DFT results

Calculations on the (100) surface of Ga2Si2O7 in P21/c with r2SCAN+rVV10 yield a CBM depth below vacuum (semi-local functional) of 4.47 eV and a surface ionisation potential from a semi-local functional of 9.06 eV. Calculations on TlCuZrS3 in Cmcm with DFT-r2SCAN yield a valence-band separation E_v1 − E_v2 of 0.17 eV.